Calculated properties

CaIrGe2 in Cmcm
functional: BEEF-vdW
cell volume V (Z = 4): 315.5 Å³

stannite-type InZn2CuS4
functional: r²SCAN
cell volume V (Z = 2): 325.9 Å³

Sc3As2Se in P63/mmc, hexagonal
functional: r²SCAN
cell volume V: 248.2 Å³
number of formula units Z: 2

manganese aluminum germanide (Mn2AlGe) in I4mm, tetragonal
functional: HSEsol
cell volume V (Z = 2): 102.7 Å³